Simulation summary

[PBEsol] MoCoGe in Pnma: unit cell volume (12 atoms) = 156.9 Å³
[MACE-MPA-0 (machine-learned potential)] Pb₂NbTiO₆ in P4mm: conventional cell volume (10 atoms) = 138.0 Å³
[r²SCAN+U] LiFeMoO₄ in Imma: cell volume V = 302.7 Å³, number of atoms in the cell = 28
[HSE06] SrLiSn in P6̄m2: unit-cell volume = 85.21 Å³, number of formula units Z = 1, volume per atom = 28.40 Å³